Calculated properties

We ran r2SCAN+U on mullite-type YbMn2O5 and found that its net moment per formula unit is 0.00 μB.
We ran r2SCAN on CrBe16Sn7Ge8As32 (#81) and found that its net moment per formula unit is 0.00 μB.